First-principles data

With r2SCAN+rVV10, we obtain for Ca5Ga2As6 (Pbam) an elongation ratio of the Wulff shape of 1.091, a flatness of the Wulff construction of 1.1, a largest {hkl} Wulff area fraction of 36 %, a weighted surface energy γ̄ (Wulff shape) of 0.94 J m⁻², a nanoparticle formation energy (size 5 nm) of -0.962 eV per atom and a Wulff shape sphericity Ψ of 0.93.
Calculations on Pd5Se2 (C2/c) with r2SCAN (remark: with most of the surface rearranged) yield an elongation ratio of the Wulff shape of 1.06, a flatness of the Wulff construction of 1.11, a largest {hkl} Wulff area fraction of 23 %, a weighted surface energy γ̄ (Wulff shape) of 0.70 J m⁻², a nanoparticle formation energy (size 5 nm) of -0.113 eV per atom and a Wulff shape sphericity Ψ of 0.95.
With r2SCAN, we obtain for Mo2As3 (C2/m, #12) an elongation ratio of the Wulff shape of 1.08, a flatness of the Wulff construction of 1.476, a largest {hkl} Wulff area fraction of 40 %, a weighted surface energy γ̄ (Wulff shape) of 1.03 J m⁻², a nanoparticle formation energy (size 5 nm) of -0.142 eV per atom and a Wulff shape sphericity Ψ of 0.85.
Calculations on Y2Ge2O7 (P2_1/c, #14) with r2SCAN+rVV10 (remark: with most of the surface rearranged) yield an elongation ratio of the Wulff shape of 1.08, a flatness of the Wulff construction of 1.11, a nanoparticle formation energy (size 5 nm) of -2.702 eV per atom and a Wulff shape sphericity Ψ of 0.93.
Calculations on Sr5Bi3O12 (P-1, #2) with r2SCAN yield an elongation ratio of the Wulff shape of 1.06, a flatness of the Wulff construction of 1.046, a largest {hkl} Wulff area fraction of 16 %, a weighted surface energy γ̄ (Wulff shape) of 0.90 J m⁻² and a nanoparticle formation energy (size 5 nm) of -2.035 eV per atom.
Calculations on UZr2TaC4 (R3m, #160) with r2SCAN yield an elongation ratio of the Wulff shape of 1.03, a flatness of the Wulff construction of 1, a largest {hkl} Wulff area fraction of 100 %, a weighted surface energy γ̄ (Wulff shape) of 1.60 J m⁻², a nanoparticle formation energy (size 5 nm) of -0.578 eV per atom and a Wulff shape sphericity Ψ of 0.81.
Calculations on Y4Al2O9 (P2_1/c, #14) with r2SCAN+rVV10 yield an elongation ratio of the Wulff shape of 1.16, a flatness of the Wulff construction of 1.11, a largest {hkl} Wulff area fraction of 57 %, a weighted surface energy γ̄ (Wulff shape) of 1.37 J m⁻², a nanoparticle formation energy (size 5 nm) of -3.583 eV per atom and a Wulff shape sphericity Ψ of 0.867.
Calculations on W4Mo5 (I4/mmm, #139) with r2SCAN yield an elongation ratio of the Wulff shape of 1, a flatness of the Wulff construction of 1, a weighted surface energy γ̄ (Wulff shape) of 3.36 J m⁻², a nanoparticle formation energy (size 5 nm) of 0.417 eV per atom and a Wulff shape sphericity Ψ of 0.96.
With r2SCAN, we obtain for Y2IrSi (Amm2, #38) an elongation ratio of the Wulff shape of 1.02, a flatness of the Wulff construction of 1.16, a largest {hkl} Wulff area fraction of 49 %, a weighted surface energy γ̄ (Wulff shape) of 1.252 J m⁻², a nanoparticle formation energy (size 5 nm) of -0.708 eV per atom and a Wulff shape sphericity Ψ of 0.91.